DFT (r2SCAN) gives cubic BiHRh3 (#221) an imaginary part of the interband dielectric function at 3 eV of 18 and an imaginary part of the interband dielectric function at 5 eV of 7.7.

DFT (r2SCAN) predicts that SrLa3Al8 (R3m) has an imaginary part of the interband dielectric function at 0.5 eV of 65, an imaginary part of the interband dielectric function at 0.75 eV of 69, an imaginary part of the interband dielectric function at 1 eV of 47, an imaginary part of the interband dielectric function at 1.25 eV of 38, an imaginary part of the interband dielectric function at 1.5 eV of 34 and an imaginary part of the interband dielectric function at 2 eV of 24.